DFT results

compound; symmetry; system; functional; remark; result; measured
KTi2Se4; P2/m; -; r²SCAN+rVV10; -; "energy above hull 4 meV/atom; cohesive energy 4.49 eV/atom; states at Fermi level 0.47 per eV per atom; unenhanced Sommerfeld coefficient 7.70 mJ/(mol K²); density 4.13 g/cm³"; -
MgCN2; No. 194; -; r²SCAN; -; "isochoric heat capacity (50 K) 4.0 J/(mol K); isochoric heat capacity (100 K) 21.2 J/(mol K); isochoric heat capacity (200 K) 49.6 J/(mol K); isochoric heat capacity (298 K) 63.6 J/(mol K); isochoric heat capacity (600 K) 82.0 J/(mol K); isochoric heat capacity (1000 K) 90.8 J/(mol K)"; -
BaZnGa3; No. 119; -; r²SCAN; -; "energy above hull 5 meV/atom; cohesive energy 2.86 eV/atom; states at Fermi level 0.33 per eV per atom; unenhanced Sommerfeld coefficient 3.85 mJ/(mol K²); density 6.21 g/cm³"; -
SrEuCd2Sn2; P3m1; -; r²SCAN; -; "energy above hull 3 meV/atom; cohesive energy 2.74 eV/atom; states at Fermi level 0.11 per eV per atom; unenhanced Sommerfeld coefficient 1.50 mJ/(mol K²); density 6.81 g/cm³; formation energy with spin-orbit coupling -0.636 eV/atom"; -
CoRuP2; P21/m; (001) surface, 5.8 Å film; PBEsol+DMFT; -; electronic heat capacity coefficient γ 10.280 mJ/(mol K²); -
TlFe3Te3; No. 11; -; r²SCAN; -; "energy above hull 46 meV/atom; cohesive energy 3.40 eV/atom; states at Fermi level 0.67 per eV per atom; unenhanced Sommerfeld coefficient 11.06 mJ/(mol K²); density 7.35 g/cm³; formation energy with spin-orbit coupling -0.112 eV/atom"; -
In3SnSe6; No. 11; -; r²SCAN+rVV10; -; "energy above hull 68 meV/atom; cohesive energy 3.31 eV/atom; states at Fermi level 0.12 per eV per atom; unenhanced Sommerfeld coefficient 2.8 mJ/(mol K²); density 6.09 g/cm³; formation energy with spin-orbit coupling -0.550 eV/atom"; -
Zr2Co2Sn; -; thin (100)-oriented layer, about 11 Å thick (on the ordered crystal's own axes); PBEsol+DMFT; -; electronic heat capacity coefficient γ 9.285 mJ/(mol K²); -
Ca4IrZn; No. 15; -; r²SCAN; -; "energy above hull 24 meV/atom; cohesive energy 3.10 eV/atom; states at Fermi level 0.55 per eV per atom; unenhanced Sommerfeld coefficient 7.74 mJ/(mol K²); density 4.00 g/cm³; formation energy with spin-orbit coupling -0.269 eV/atom"; -
Sr2IrPd3Ge4; No. 115; -; r²SCAN; -; "energy above hull 35 meV/atom; cohesive energy 4.55 eV/atom; states at Fermi level 0.45 per eV per atom; unenhanced Sommerfeld coefficient 10.6 mJ/(mol K²); density 8.35 g/cm³; formation energy with spin-orbit coupling -0.688 eV/atom"; -
ordered In0.5Ga2.5Sn2; No. 123; -; r²SCAN; -; "energy above hull 201 meV/atom; cohesive energy 2.76 eV/atom; states at Fermi level 0.46 per eV per atom; unenhanced Sommerfeld coefficient 5.40 mJ/(mol K²); density 6.86 g/cm³; formation energy with spin-orbit coupling 0.203 eV/atom"; -
Gd2ZrO5; Cmcm; -; r²SCAN; -; "volume at 300 K 16.28 Å³/atom; density at 300 K 6.19 g/cm³; static bulk modulus 144 GPa; bulk modulus at 0 K 142 GPa; bulk modulus at 300 K 141 GPa; heat capacity at constant pressure at 300 K 162.4 J/(mol K)"; -
CuO; No. 2; temperature: 300; self-consistent phonons (a learned potential corrected by r²SCAN+U, on DFT's structure as the potential relaxed it when warm); -; "vibrational free energy at 300 K by SCPH in a potential corrected to r2SCAN+U 30.9 meV per atom; vibrational entropy at 300 K by SCPH in a potential corrected to r2SCAN+U 41.6 J/(mol K); temperature from which it is stable by SCPH in a potential corrected to r2SCAN+U 0.0 K; anharmonicity σ, without zero-point motion, at 300 K by SCPH in a potential corrected to r2SCAN+U 0.19"; CuO (C2/c): standard entropy 42.6 J/(mol K) (298 K)
CaVCrB6; No. 44; -; PBEsol+DMFT; -; electronic heat capacity coefficient γ 10.881 mJ/(mol K²); -
non-crystalline (Al2O3)0.54(B2O3)0.46; -; -; r²SCAN+rVV10; a learned potential made the glass; "vibrational entropy at 300 K 1.53 k_B per atom; zero-point energy 109 meV/atom"; -
CoAu2CuSn4; P3m1; -; PBEsol+DMFT; -; electronic heat capacity coefficient γ 9.936 mJ/(mol K²); -